Simulation summary

When MoPt2-type WPt2 is calculated with the RPA on formation and cohesion (on r²SCAN's orbitals), the cohesive energy by the RPA is 6.91 eV per atom and the formation energy by the RPA is -0.38 eV per atom.